Formula & Symmetry & Case & Functional & Remark & Result & experiment \\
\hline
amorphous Fe79B16C5 & - & - & DFT (r2SCAN) & a learned potential made the glass & density 7.340 g/cm³; average coordination number 12.095; average bond distance 2.474 Å; E$_{form}$ 0.066 eV/atom & - \\
hexagonal Ca$_{3}$BN$_{3}$ & #176 & - & hybrid DFT (HSE06) & - & theoretical bandgap 2.30 eV & - \\
Y2In3Si2 & C2/m & - & DFT (r2SCAN) & - & EFG V$_{zz}$ (Y) 2.29 ×10²¹ V/m²; EFG asymmetry parameter η at the Y site 0.40; EFG V$_{zz}$ (Si) 1.34 ×10²¹ V/m²; EFG asymmetry parameter η at the Si site 0.91 & - \\
Sc4GeAs3 & Pm-3m & - & DFT (r2SCAN) & - & V/N 20.6 Å³ per atom & - \\
monoclinic iron cobalt arsenide (FeCoAs$_{4}$) & #10 & - & DFT (r2SCAN) & - & bulk modulus B 135 GPa & - \\
Pb4SnSe2Te3 & Cm & (010) surface, 6.7 Å film & DFT (r2SCAN) & - & conduction band minimum below the vacuum level 3.98 eV & - \\
tetragonal Mn-Pd-Cu compound MnPd$_{4}$Cu$_{4}$ & #139 & - & OFR2 & - & density of states within about 0.2 eV of the Fermi energy 0.389 states/eV per atom; spin polarization near E$_{F}$ -6.49 %; maximum site-projected spin moment 3.792 μB & - \\
tetragonal Li-Ni-Al compound Li$_{2}$Ni$_{3}$Al$_{2}$ & #139 & - & DFT (r2SCAN) & - & density 4.62 g/cm³; cohesive energy per atom 3.85 eV/atom; total density of states (TDOS) at E$_{F}$ 0.358 per eV per atom & - \\
trigonal PdPtTe$_{3}$S & #156 & 2D sheet, 1 ML & rev-vdW-DF2 & - & cleaving energy 0.87 J/m² & - \\
TiW & P21/m & (100) surface, ending in Ti over W, Ti and W & DFT (r2SCAN) & - & WF 3.62 eV & - \\
dititanium oxide (0001) on a tantalum nitride (10$\bar{1}$0) (P$\bar{6}$2m) substrate & - & - & r2SCAN+rVV10 & - & work of separation 6.25 J/m²; shortest nearest-neighbor distance across the interface 2.10 Å; contact potential difference Φ(Ti$_{2}$O) − Φ(TaN) -0.00331 eV & - \\
rhombohedral cesium rubidium copper antimonide (Cs$_{4}$RbCuSb$_{2}$) & #166 & - & r2SCAN+rVV10 & - & formation enthalpy -0.48 eV/atom & - \\
orthorhombic La-Ag-In compound La$_{6}$Ag$_{5}$In & #65 & - & DFT (r2SCAN) & - & EFG V$_{zz}$ (In) -3.22 ×10²¹ V/m²; EFG asymmetry parameter η at the In site 0.58; magnitude of the In quadrupole coupling constant 60.1 MHz; position of the highest-frequency peak in the indium NQR spectrum 9.74 MHz & - \\
monoclinic CaTe$_{2}$O$_{5}$ & #14 & - & hybrid DFT (HSE06) & - & theoretical minimum direct energy gap 4.82 eV; theoretical band-gap energy (incl. SOC) 4.70 eV; theoretical spin-orbit-corrected direct band-gap energy 4.80 eV & - \\
monoclinic potassium magnesium neptunium sulfide (K$_{3}$Mg$_{2}$NpS$_{6}$) & #12 & - & r2SCAN shifted to the HSE06 gap & - & n(0) 2.22; electronic dielectric constant 4.91; n(589 nm) 2.44; optical anisotropy Δn in the long-wavelength limit 0.153; Δn at 589 nm 0.310; E$_{onset}$ (direct absorption, α = 1/μm) 2.26 eV & - \\
tetragonal ThNBr (thorium nitride bromide) & #129 & vacant N site, defect formation energy minimized over growth conditions & r2SCAN+rVV10 with HSE06 band edges & further charges may be stable & energy of formation for net charge +3 with the electron chemical potential at the VBM -6.17 eV; energy of formation for net charge +2 with the electron chemical potential at the VBM -4.91 eV; energy of formation for net charge +1 with the electron chemical potential at the VBM -2.73 eV & - \\
hexagonal Ca-Mg-In compound CaMg$_{2}$In$_{3}$ & #194 & - & DFT (r2SCAN) & - & worst-axis ρ$_{0λ}$ 24.5 ×10⁻¹⁶ Ω m² & - \\
monoclinic Fe$_{2}$O$_{3}$ (diiron trioxide) & #7 & - & r2SCAN+U & - & density 4.82 g/cm³; energy relative to the most stable decomposition products 30 meV per atom & Fe2O3 (R-3c): density 5.25 g/cm³ (288 to 293 K) \\
cubic magnesium mercury sulfide (Mg$_{3}$HgS$_{4}$) & #215 & at a temperature of 300 K & DFT (r2SCAN) & - & lattice thermal conductivity (k$_{L}$) 5.4 W m-1 K-1; phonon thermal conductivity of the isotopically pure crystal 5.5 W m-1 K-1; phonon thermal conductivity κ$_{ph}$ in grains of size 100 nm 3.8 W m-1 K-1; lattice contribution to the thermal diffusivity 3.4 mm²/s; constant-volume heat capacity 1.58 MJ/(m³ K); specific-heat-weighted anharmonic phonon linewidth in percent of frequency 1.6 & - \\
tin disulfide (0001) on a molybdenum diselenide (0001) substrate, lattice match 2 & - & - & r2SCAN+rVV10 & - & work of separation 0.264 J/m²; shortest nearest-neighbor distance across the interface 3.48 Å; interface dipole potential 0.249 eV & - \\
tetragonal Ca-Co-In compound Ca$_{2}$CoIn$_{8}$ & #123 & - & DFT (r2SCAN) & - & formation enthalpy -0.29 eV/atom & - \\
triclinic LiCsN$_{2}$H$_{4}$S$_{2}$O$_{6}$ & #2 & - & DFT (r2SCAN) & - & band-gap shift per unit pressure 207 meV/GPa; theoretical band-gap deformation potential dE_g/d ln V -3.39 eV; theoretical change in the smallest direct energy gap per unit volumetric strain -4.82 eV; bulk modulus −V(∂P/∂V) 16.4 GPa & - \\
tetragonal mercury manganese telluride (HgMnTe) & #129 & - & r2SCAN+rVV10 & - & density 7.25 g/cm³; energy relative to the most stable decomposition products 55 meV per atom; cohesive energy per atom 2.56 eV/atom & - \\
tetragonal gallium aluminum antimonide (GaAlSb$_{2}$) & #115 & - & DFT (r2SCAN) & - & fixed-lattice el-ph contribution to dE_g/dT at 300 K -0.28 meV/K; fixed-lattice el-ph contribution to ΔE$_{g}$(ZPR) -31 meV; fixed-lattice el-ph ΔE$_{g}$(300 K) including ZPR -95 meV & - \\
ScAgTe2 & R3m & (11-20) surface, 8.4 Å film & DFT (LDA) & doubtful: it includes the strain energy of another functional's geometry & specific surface energy 0.47 J/m² & - \\
SrPd2Zn2 & I4/mmm & - & DFT (r2SCAN) & - & Sr 4d partial density of states at the Fermi level per eV per Sr atom 0.39; Pd 4d partial density of states at the Fermi level per eV per Pd atom 0.11; Zn 3d partial density of states at the Fermi level per eV per Zn atom 0.005 & - \\
chalcopyrite beryllium silicon nitride & - & Li substituting for Be & DD-RSH-CAM & - & (0/-1) CTL above the VBM 1.60 eV; (0/-1) CTL below the CBM 4.21 eV & - \\
ScRh5Al7 & Imm2 & - & DFT (PBEsol) & - & density 6.33 g/cm³; energy relative to the most stable decomposition products 219 meV per atom; total density of states (TDOS) at E$_{F}$ 0.48 per eV per atom & - \\
hexagonal Zn-In compound Zn$_{2}$In & #194 & - & DFT (r2SCAN) & - & worst-axis ρ$_{0λ}$ 10.9 ×10⁻¹⁶ Ω m² & - \\
tetragonal Hf-Cu compound HfCu & #129 & at the lattice parameters of HfPd & HISS & - & lowest ω$_{opt}$(Γ) (< 0 if imaginary) 116.6 cm⁻¹ & - \\
Ti6AlBi2 & P-62m & - & DFT (r2SCAN) & - & absorptive part of the interband relative permittivity at 0.5 eV 33; absorptive part of the interband relative permittivity at 0.75 eV 57; absorptive part of the interband relative permittivity at 1 eV 38; absorptive part of the interband relative permittivity at 1.25 eV 35; absorptive part of the interband relative permittivity at 1.5 eV 29; absorptive part of the interband relative permittivity at 2 eV 16 & - \\
C12H10Na2O6P2 & C2/c & - & r2SCAN+rVV10 & - & valence-band hole effective mass at an angle of 24° to the reciprocal axis a* 13 m0; hole effective mass along b 15 m0; hole effective mass at 24 degrees from the crystallographic c direction 27 m0 & - \\